DFT results

Task: estimate the DFT-HSE06 result for SrZrBr6 (space group C2/m).
Answer: computed band gap 3.65 eV

Q: What does r2SCAN+U give for ZnMnO₃ (space group C2/m, #12)?
A: The quadrupole coupling size (Mn) is 5.14 MHz and the highest NQR line (Mn) is 1.44 MHz.

Task: estimate the DFT-r2SCAN result for Bi₄Sc₂In₆Ga₄O₂₁ (space group Cm, #8) (wavelength: 633, thickness: 10).
Answer: redness a* -13, yellowness b* -9, chroma C* 16, share of sunlight that a flat surface absorbs 55 %, transmittance of daylight through a film 10 nm thick 80 % and width of the hyperbolic range of photon energy 0.92 eV

Task: estimate the r2SCAN+rVV10 result for Sr5CaTe6 (space group C2/m).
Answer: electrons per atom (filled shells, Te 5s) 1.8, band centre from the valence band top (filled shells, Te 5s) -9.78 eV, electrons per atom (filled shells, Te 5p) 5.4 and band centre from the valence band top (filled shells, Te 5p) -1.35 eV

Task: estimate the DFT-r2SCAN result for Sc3US6 (space group P21/m).
Answer: nearest neighbours (Sc–S) 2.51 Å and nearest neighbours (U–S) 2.83 Å

Task: estimate the r2SCAN+rVV10 shifted to the HSE06 gap result for germanium(II) sulfide (space group R3m, #160).
Answer: computed onset above band gap 0.15 eV, onset of direct absorption at 10 per μm 1.51 eV, direct absorption at 589 nm 33 per μm and efficiency of an ideal solar cell 0.5 μm thick by direct absorption 17.8 %

Q: What does DFT-r2SCAN give for Hf2TiIr3 (space group Immm)?
A: The plasma frequency is 3.77 eV, the rms Fermi velocity is 5.08 ×10⁵ m/s, the resistivity times mean free path is 18.9 ×10⁻¹⁶ Ω m², the lowest plasma frequency is 2.58 eV, the highest plasma frequency is 4.28 eV and the resistivity times mean free path along best axis is 15.1 ×10⁻¹⁶ Ω m².

Q: What does Boltzmann equation in r2SCAN+rVV10 give for CdGe₂O₅ (space group P-1, #2)?
A: The share of the lattice thermal conductivity that is tunnelling between modes at 300 K by the Boltzmann equation in r2SCAN is 11.00 %, the ratio of the best direction's lattice thermal conductivity to the worst's at 300 K by the Boltzmann equation in r2SCAN is 1.44, the lattice thermal conductivity in its worst direction at 300 K by the Boltzmann equation in r2SCAN is 3.66 W/(m K), the mean width of the phonons, as a share of their frequency, at 300 K by the Boltzmann equation in r2SCAN is 2.10 % and the mean lattice thermal conductivity at 300 K by the Boltzmann equation in r2SCAN is 4.37 W/(m K).

Q: What does r2SCAN+rVV10 give for a KF(100)/SrTiO₃(100) junction, coincidence cell 3?
A: The work of separation is 1.45 J/m², the shortest distance across is 2.05 Å and the interface dipole is -2.32 eV.

Q: What does r2SCAN + SOC give for valence-band holes in B-ditantalum pentoxide?
A: The Seebeck coefficient at 600 K (doping 1e+18 per cm³) is 769 μV/K, the Seebeck coefficient at 600 K (doping 1e+19 per cm³) is 571 μV/K, the Seebeck coefficient at 600 K (doping 1e+20 per cm³) is 373 μV/K and the Seebeck coefficient at 600 K (doping 1e+21 per cm³) is 181 μV/K.

Q: What does DD-RSH-CAM give for Sn on In's site in AgInTeSe (space group Cc)?
A: The transition level above valence band (+1/0) is 1.21 eV and the transition level below conduction band (+1/0) is 0.01 eV.

Q: What does DFT-r2SCAN give for Hf₃Pd₂ZnAl₃ (space group P-62m, #189)?
A: The width of hyperbolic range is 0.00 eV and the mean interband ε2 from 800 to 2500 nm is 43.

Task: estimate the DFT-HSE06 result for Cs₃HgZn₂F₉ (space group P-3m1, #164).
Answer: computed band gap 4.20 eV

Task: estimate the r2SCAN+rVV10 result for Zn₂SnSb₂ (space group I4cm, #108).
Answer: resistivity times mean free path along worst axis 48.5 ×10⁻¹⁶ Ω m²

Q: What does DFT-r2SCAN give for the (114) surface plane of chalcopyrite BeGeAs₂ (remark: may be polar)?
A: The surface energy is 1.03 J/m2.

Task: estimate the r2SCAN+rVV10 result for a HoTl(110)/Pt₂Si(101) junction, coincidence cell 2.
Answer: work of separation 3.07 J/m², shortest distance across 2.72 Å and contact potential -1.15 eV